## Mg$_{2}$Pb$_{3}$S$_{5}$ (R-3m)
MACE-MPA-0 (machine-learned potential) results
lowest q = 0 optical phonon frequency ν$_{opt}$ (minus sign if imaginary): 33.36 1/cm

## Sc4NiPd (F-43m)
DFT (r2SCAN) results
unscreened plasma energy of the conduction electrons: 1.29 eV
energy of the lowest-lying plasmon: 12.39 eV
fraction of incident sunlight absorbed by an opaque specimen: 43 %
VLT (10 nm film): 19 %
average interband ε₂ between 800 and 2500 nm: 35

## K$_{2}$Ag$_{2}$TiTe$_{4}$ (C222)
r²SCAN+rVV10 results
NN Ti–Te separation: 2.65 Å
NN Ag–Te separation: 2.77 Å
NN K–Te separation: 3.65 Å

## BaSrGa2Se5 (P63/m)
DFT (r2SCAN) results
calculated minimum direct band gap: 1.83 eV

## La$_{3}$Bi$_{2}$Te (Immm)
r²SCAN+rVV10 results
elastic tensor component C$_{44}$: 18.0 GPa
elastic tensor component C$_{55}$: 62.8 GPa
elastic tensor component C$_{66}$: 18.3 GPa

## Na$_{2}$Li$_{2}$PaSe$_{4}$ (C2/m)
DFT (r2SCAN) results
m$_{h}$* (∥ b): 7.1 m_0

## aluminate sodalite Ca$_{4}$Al$_{6}$O$_{12}$S
DFT (r2SCAN) results
averaged Ca self-IFC: 128 N/m
averaged Al self-IFC: 480 N/m
averaged O self-IFC: 286 N/m
averaged S self-IFC: 81 N/m

## α-V2O5 (Pmmn), Si on V's site
r²SCAN+rVV10 with HSE06 band edges results
acceptor level (0/1-) above E$_{v}$: 1.94 eV
acceptor level (0/1-) below E$_{c}$: 1.32 eV

## Sn$_{2}$GeF$_{8}$ (C2/m)
r²SCAN+rVV10 results
electric field gradient (EFG) V$_{zz}$ at tin nuclei: -23.4 ×10²¹ V/m²
Sn-site field-gradient asymmetry parameter: 0.20
electric field gradient (EFG) V$_{zz}$ at germanium nuclei: -1.72 ×10²¹ V/m²
Ge-site field-gradient asymmetry parameter: 0.18
magnitude of e²qQ/h at the Ge site: 8.15 MHz
highest nuclear quadrupole resonance frequency of germanium: 1.35 MHz

## MnRhNiGa(1 1 0) surface (F-43m), 8.3 Å slab
HSE03 results
workfunction: 4.55 eV

## CH4LiN3 (P21/c)
r²SCAN+rVV10 results
electric field gradient (EFG) V$_{zz}$ at lithium nuclei: 0.07 ×10²¹ V/m²
Li-site field-gradient asymmetry parameter: 0.63
magnitude of e²qQ/h at the Li site: 0.068 MHz
highest nuclear quadrupole resonance frequency of lithium: 0.036 MHz
electric field gradient (EFG) V$_{zz}$ at carbon nuclei: 3.20 ×10²¹ V/m²
C-site field-gradient asymmetry parameter: 0.70

## Ga2TeSeS (Cc, monoclinic)
r²SCAN and r²SCAN+rVV10 results
largest component of the Pockels tensor: 4.64 pm/V
max. electro-optic FOM (n³r): 84.2 pm/V
maximum n³r/ε with ε along the applied field: 6.94 pm/V

## barium yttrium tantalate (I4/m)
DFT (r2SCAN) results
mass density: 7.05 g cm⁻³

## lisiguangite (BiCuPtS$_{3}$)
r²SCAN with spin–orbit coupling results
spin-orbit-induced spin splitting in the valence band: 0.00 meV
linear spin-splitting coefficient for holes: 0.13 eV Å
SOC-induced conduction-band spin splitting: 280 meV
spin-splitting coefficient α for conduction electrons: 1.7 eV Å

## K$_{2}$ScTlF$_{6}$ (R3)
DFT-PBEsol results
effective mass of electrons: 1.06 m_0

## RbFe$_{2}$Se$_{3}$ (Cmcm), temp. 600 K
r²SCAN+rVV10 results
κ$_{L}$ along a: 0.33 W/m-K
phonon thermal conductivity along b: 0.24 W/m-K
c-axis phonon thermal conductivity k$_{ph}$: 1.1 W/m-K

## NH4In(HPO3)2 (P63mc)
r²SCAN+rVV10 results
in-plane (ab) electron effective mass: 0.55 m_0
electron m* (∥ c): 1.6 m_0

## NaHoPd6O8 (Pm-3)
DFT (r2SCAN) results
holmium 5d density of states at the Fermi energy per eV per holmium atom: 0.004
palladium 4d density of states at the Fermi energy per eV per palladium atom: 0.28
oxygen 2p density of states at the Fermi energy per eV per oxygen atom: 0.053

## Sc$_{2}$Ni$_{5}$B$_{4}$ (C2)
DFT (r2SCAN) results
atomic volume: 10.4 A^3/atom

## manganese(III) metaphosphate (Cc)
r²SCAN+U results
magnetic moment at the Mn site: 3.36 Bohr magnetons

## Ca3Zn3Te2O12 (Ia-3d), F on O's site
r²SCAN with HSE06 band edges results
remark: further charges may be stable
free-to-bound emission linewidth at 300 K (hole capture in charge state -1): 0.65 eV

## Na$_{2}$LiMgB$_{6}$C$_{6}$ (P312)
DFT-PBEsol results
bulk modulus K: 138 GPa

## Sr$_{2}$CoPdO$_{6}$ (P-1)
r²SCAN+U results
ratio of bulk to shear moduli (K/G): 2.62
longitudinal sound velocity v$_{L}$: 5.53 km/s
transverse speed of sound: 2.78 km/s
Debye sound velocity v$_{D}$: 3.12 km/s
Debye temp.: 402 K
κ$_{L}$,min: 1.2 W/m-K

## C$_{4}$H$_{14}$MnN$_{8}$O$_{6}$ (P-1)
r²SCAN+rVV10 results
elastic tensor component C$_{11}$: 36.8 GPa
elastic tensor component C$_{12}$: 20.9 GPa
elastic tensor component C$_{13}$: 26.7 GPa
elastic tensor component C$_{22}$: 22.5 GPa
elastic tensor component C$_{23}$: 21.2 GPa
elastic tensor component C$_{33}$: 96.1 GPa

## MgGa$_{2}$Te$_{4}$ (Ama2)
DFT (LDA) results
calculated smallest valence-to-conduction band gap at the same k-point: 0.190 eV

## Rb$_{2}$Ni$_{3}$Te$_{4}$ (Fmmm)
hybrid DFT (HSE06) results
calculated minimum direct band gap: 1.47 eV
calculated energy gap including spin-orbit interaction: 1.12 eV
calculated smallest direct gap including spin–orbit coupling (SOC): 1.44 eV

## CsRb$_{2}$Ge$_{2}$Br$_{7}$ (C2/m)
r²SCAN+rVV10 results
NN Ge–Br separation: 2.60 Å
NN Rb–Br separation: 3.37 Å
NN Cs–Br separation: 3.86 Å

## Na2EuP4O12 (P4/nbm)
DFT (r2SCAN) results
J$_{s}$: 0.34 T

## InGaTeO$_{6}$ (P321), partner: Ag(001)
r²SCAN+rVV10 results
DFT (r2SCAN+rVV10) work of adhesion to the silver (001) surface: 1.65 J m⁻²
adhesion-to-cohesion ratio for contact with silver (001) at the r²SCAN-rVV10 level: 0.65
excess energy per unit area of the interface with silver (001) at the r²SCAN+rVV10 level: 1.47 J m⁻²

## lithium nitrate (R-3)
r²SCAN+rVV10 results
exfoliation energy: 16.2 meV/Å^2

## C$_{20}$H$_{10}$Br$_{2}$N$_{2}$ (C2/c)
r²SCAN+rVV10 results
electron DOS mass m$_{de}$: 3.6 m_0
N$_{c}$ at 300 K: 1.7e+20 per cm³
energy separation to the next conduction band: 0.01 eV
hole effective mass: 3.1 m_0
density of states effective mass of holes: 3.7 m_0
hole effective density of states (Nv) at 300 K: 1.8e+20 per cm³

## Ce2Sc2Si2O (I4/mmm)
DFT (r2SCAN) results
ΔH$_{f}$: -1.52 eV per atom